- Ba2GaGeTe5 [Cmc21]: r2SCAN+rVV10 mean Bader basin volume (Ba) 27.9 Å³, mean Bader basin volume (Ga) 18.1 Å³, mean Bader basin volume (Ge) 20.7 Å³, mean Bader basin volume (Te) 42.3 Å³